Computed values

Crystal, Symmetry, System, Functional, Remark, Result
La2Ir4InSb3, P-4m2, 193Ir Mössbauer spectrum, r²SCAN, -, mean isomer shift against Ir metal -0.65 mm/s
melt-quenched amorphous Zn0.2Sn0.2O0.6, -, "oxygen vacancy (VO), mean over sites", r²SCAN, the same calculation in HSE06 failed its lab check; a learned potential made the glass; only 2 of 6 sites gave a value, transition level above valence band (0/-2) 2.39 eV
trigonal CaHfP2O8, "P-3m1, No. 164", -, r²SCAN, -, mean electron mass 0.72 m_e
MgZn4Se3Te2, R3m, -2% biaxial strain in the (0001) plane, HSE06, -, lowest optical phonon at the zone centre (negative if imaginary) 27.63 cm⁻¹